Calculated properties

r2SCAN meta-GGA gives EuSn3 [Pm-3m] an energy above hull (E_hull) of 0.0 meV/atom, a cohesive energy Ec of 3.46 eV/atom, a total DOS at the Fermi energy of 0.31 per eV per atom, an unenhanced Sommerfeld coefficient γ of 2.92 mJ/(mol K²), a crystal density of 7.84 g/cm^3 and a spin-orbit-corrected formation energy per atom of -0.477 eV/atom. Measurements on it find a formation enthalpy of -50.48 kcal/mol (AuCu3 type).
PBEsol+DMFT gives rhombohedral Al4Ir2Ti [R-3m, No. 166] (lattice parameters set to Ir2CuAl4 values) a γ of 5.705 mJ/(mol K²).
PBEsol+DMFT gives WC-type BRu a γ of 1.388 mJ/(mol K²).
r2SCAN meta-GGA predicts that monoclinic AuPd3Sb [C2/c, No. 15] has an energy above hull (E_hull) of 76 meV/atom, a cohesive energy Ec of 3.93 eV/atom, a total DOS at the Fermi energy of 0.46 per eV per atom, an unenhanced Sommerfeld coefficient γ of 5.40 mJ/(mol K²), a crystal density of 12.67 g/cm^3 and a spin-orbit-corrected formation energy per atom of -0.272 eV/atom.
r2SCAN meta-GGA predicts that CoSnS [Pmn21] has an energy above hull (E_hull) of 48 meV/atom, a cohesive energy Ec of 3.96 eV/atom, a total DOS at the Fermi energy of 0.41 per eV per atom, an unenhanced Sommerfeld coefficient γ of 2.88 mJ/(mol K²), a crystal density of 6.97 g/cm^3 and a spin-orbit-corrected formation energy per atom of -0.308 eV/atom.
r2SCAN meta-GGA gives YCu6Ge2 [P4/mmm] an energy above hull (E_hull) of 56 meV/atom, a cohesive energy Ec of 4.17 eV/atom, a total DOS at the Fermi energy of 0.34 per eV per atom, an unenhanced Sommerfeld coefficient γ of 7.20 mJ/(mol K²) and a crystal density of 7.86 g/cm^3.
r2SCAN meta-GGA gives orthorhombic GeLuRh [Pnma, No. 62] an energy above hull (E_hull) of 0.0 meV/atom, a cohesive energy Ec of 5.59 eV/atom, a total DOS at the Fermi energy of 0.34 per eV per atom, an unenhanced Sommerfeld coefficient γ of 2.43 mJ/(mol K²) and a crystal density of 10.91 g/cm^3.
PET-MAD, harmonic, at constant volume, on a structure that the potential relaxed and DFT didn't gives orthorhombic BiCu5Y2 [Amm2, No. 38] a constant-volume heat capacity CV at 298 K (MLIP, harmonic approximation) of 191.2 J/(mol K).
DFT (PBEsol) gives monoclinic ordered In0.5Ga0.5N [Cm, No. 8] an orientation-averaged linear thermal expansion coefficient αL(300 K) of 3.937 ×10⁻⁶ K⁻¹, a mode-averaged Grüneisen parameter at T = 300 K of 0.786, a Cp(300 K) of 37.80 J/(mol K) and an entropy S at T = 298.15 K of 39.92 J/(mol K).
PBEsol+DMFT gives orthorhombic AgAu5Ti4 [Cmmm, No. 65] a γ of 42.59 mJ/(mol K²).
r2SCAN+U gives trigonal Ag2FeKO8V2 [P-3, No. 147] a vibrational entropy S_vib at T = 50 K of 43 J/(mol K), a vibrational entropy S_vib at T = 100 K of 120 J/(mol K), a vibrational entropy S_vib at T = 200 K of 255 J/(mol K), a vibrational entropy S_vib at T = 298 K of 357 J/(mol K), a vibrational entropy S_vib at T = 600 K of 568 J/(mol K) and a vibrational entropy S_vib at T = 1000 K of 738 J/(mol K).
r2SCAN meta-GGA gives Eu2Pt7 [P63/mmc] an energy above hull (E_hull) of 0.0 meV/atom, a cohesive energy Ec of 5.71 eV/atom, a total DOS at the Fermi energy of 1.21 per eV per atom, an unenhanced Sommerfeld coefficient γ of 25.65 mJ/(mol K²), a crystal density of 16.44 g/cm^3 and a spin-orbit-corrected formation energy per atom of -0.787 eV/atom.
r2SCAN meta-GGA predicts that tetragonal Al3Cu4La2Sn [P-4m2, No. 115] has an energy above hull (E_hull) of 96 meV/atom, a cohesive energy Ec of 4.17 eV/atom, a total DOS at the Fermi energy of 0.55 per eV per atom, an unenhanced Sommerfeld coefficient γ of 13.0 mJ/(mol K²), a crystal density of 6.28 g/cm^3 and a spin-orbit-corrected formation energy per atom of -0.424 eV/atom.
r2SCAN+rVV10 gives monoclinic CeI4La [P2/m, No. 10] an energy above hull (E_hull) of 66 meV/atom, a cohesive energy Ec of 3.94 eV/atom, a total DOS at the Fermi energy of 0.66 per eV per atom, an unenhanced Sommerfeld coefficient γ of 9.36 mJ/(mol K²), a crystal density of 5.47 g/cm^3 and a spin-orbit-corrected formation energy per atom of -1.522 eV/atom.
PBEsol+DMFT predicts that rhombohedral CuO3Ru [R-3, No. 148] has a γ of 22.840 mJ/(mol K²).
r2SCAN meta-GGA gives double perovskite CeIrO6Sr2 a vibrational entropy S_vib at T = 50 K of 20 J/(mol K), a vibrational entropy S_vib at T = 100 K of 70 J/(mol K), a vibrational entropy S_vib at T = 200 K of 168 J/(mol K), a vibrational entropy S_vib at T = 298 K of 245 J/(mol K), a vibrational entropy S_vib at T = 600 K of 403 J/(mol K) and a vibrational entropy S_vib at T = 1000 K of 526 J/(mol K).